Computed values

tetragonal SnGaCuS₄ [I4̄] | HSE | volume per atom: 22.3 Å3/atom
TaNi4Ir [F-43m] | r²SCAN | σ_abs/V for a small spherical nanoparticle in water at λ = 400–700 nm: 11 μm²/μm³ | σ_abs/V for a small spherical nanoparticle in water at λ = 700–1350 nm: 3.8 μm²/μm³
orthorhombic SnInCu₂ [Cmmm] | GGA-PBEsol | volume per atom: 17.3 Å3/atom
tetragonal SiSe₂ [I4/mcm], Se monovacancy | HSE | (0/-1) defect level above the top of the valence band: 2.50 eV | (0/-1) defect level below the bottom of the conduction band: 0.00 eV
tetragonal SnCdAgLiSe₄ [I4̄], temperature: 300 | Boltzmann equation in r2SCAN | BTE-calculated mean phonon thermal conductivity κ_ph at 300 K using the r²SCAN functional: 1.50 W m⁻¹ K⁻¹ | lowest principal lattice thermal conductivity at 300 K from the phonon Boltzmann equation with r2SCAN force constants: 1.47 W m⁻¹ K⁻¹ | highest-to-lowest directional ratio of lattice thermal conductivity κ_l at 300 K obtained by solving the BTE with r2SCAN force constants: 1.04 | mean fractional phonon linewidth ⟨Γ/ω⟩ at T = 300 K from r²SCAN: 3.0 % | fraction of the phonon thermal conductivity carried by interband tunneling at 300 K (r2SCAN BTE): 5.03 %
tetragonal ZnFeLa₂C [P4/mmm] | r²SCAN | magnetic moment: 0.00 Bohr magnetons per atom
ZrIrCuIn [F-43m] | BEEF-vdW | lowest optical phonon frequency at Γ (imaginary shown as negative): 88.97 1/cm
K2TiO3 [Cmcm], holes | HSE06 + SOC | thermoelectric power at 300 K and a carrier density of 1e+18 cm⁻³: 670 μV K⁻¹ | thermoelectric power at 300 K and a carrier density of 1e+19 cm⁻³: 472 μV K⁻¹ | thermoelectric power at 300 K and a carrier density of 1e+20 cm⁻³: 278 μV K⁻¹ | thermoelectric power at 300 K and a carrier density of 1e+21 cm⁻³: 126 μV K⁻¹
orthorhombic MgGe [Cmcm] | r2SCAN, from the Fermi surface | average plasma frequency: 3.83 eV
tetragonal BeSiSb₂ [I4̄2d], at 300 K | r2SCAN+rVV10 | lattice thermal conductivity (κ_l) along [100]: 82 W m⁻¹ K⁻¹ | κ_L,b: 82 W m⁻¹ K⁻¹ | lattice thermal conductivity along the c axis: 77 W m⁻¹ K⁻¹
V4SnTe8 [F-43m] | SevenNet-l3i5 (machine-learned potential) | lowest optical phonon frequency at Γ (imaginary shown as negative): 42.48 1/cm
orthorhombic Au₂CaBa [Amm2] | r²SCAN | imaginary part of the interband dielectric function at 0.5 eV: 42 | imaginary part of the interband dielectric function at 0.75 eV: 36 | imaginary part of the interband dielectric function at 1 eV: 25 | imaginary part of the interband dielectric function at 1.25 eV: 17 | imaginary part of the interband dielectric function at 1.5 eV: 11 | imaginary part of the interband dielectric function at 2 eV: 6.0
film of tetragonal MoO₂ (101) on cubic GaP (110) | r2SCAN+rVV10 with HSE06 band edges (remark: this method failed a lab check: a barrier's change between two metals on one substrate) | electron Schottky barrier: 1.04 eV | hole Schottky barrier: 1.17 eV
CuNb3O8 [P-1] | GGA-PBEsol | incompressibility: 166 GPa
cubic Pd₃Sn (111)/rhombohedral Ge₄As₂Te₇ (0001) | r2SCAN+rVV10 | shortest interatomic distance across the interface: 2.64 Å | dipole potential step across the interface: 0.44 eV
Fe6PtNi [P4/mmm], P4/mmm order with 67% unlike pairs | MS-B86bl | N(E) within ~0.4 eV of E_F: 0.735 states/eV per atom | near-E_F spin polarization: -56.34 % | maximum local spin moment: 2.886 μ_B
Y2SnTe4 [Cm], at 2 GPa | TASK | harmonic average of the effective mass of holes over crystal directions: 0.592 mₑ
P42/mnm MgF2(100) on P-3m1 TiS2(0001) | r2SCAN+rVV10 | work of separation (WoS): 0.213 J/m² | shortest interatomic distance across the interface: 3.02 Å | dipole potential step across the interface: 0.234 eV
rhombohedral NbTa₆ [R3̄] | r²SCAN | lowest optical phonon frequency at Γ (imaginary shown as negative): 80.88 1/cm
tetragonal GaCr₂ [I4/mmm] | SCAN | N(E) within ~0.2 eV of E_F: 0.753 states/eV per atom | mean carrier speed at the Fermi energy: 3.147 10⁵ m/s
tetragonal GaMg₄Ba₂Ge₃ [P4̄m2] | r²SCAN | imaginary part of the interband dielectric function at 3 eV: 19 | imaginary part of the interband dielectric function at 5 eV: 5.6
MgTi2Pd4Zn [R-3m] | r²SCAN | L* (CIELAB colour): 75 | redness (a*): -2 | b* value: 5 | chroma C*: 6
Cs2Rb2ZnBi2 [R-3m] | r2SCAN+rVV10 | conduction-band effective mass: 0.25 mₑ
full-Heusler AlTaFe₂ [Fm3̄m] | r²SCAN | avg. on-site spring constant k of Fe: 238 N/m | avg. on-site spring constant k of Ta: 307 N/m | avg. on-site spring constant k of Al: 188 N/m